K3PbMg2Cl9 (space group P-3m1); r2SCAN+rVV10; VB1–VB2 splitting 0.31 eV
Ca2Ir3AgSn4 (space group P-4m2); DFT (r2SCAN); bulk resistivity times mean free path along the axis where the product is largest 29.1 ×10⁻¹⁶ Ω m²
Nb3PS6 (space group P21/m); DFT (PBEsol); atomic volume 17.4 A^3/atom
ZnIn2SnP4 (space group I-42m), neutral Sn vacancy, at the Sn-rich extreme; DFT (r2SCAN) (remark: ends as P on Sn's site beside a vacancy of P); change in total magnetic moment 0.0 μ_B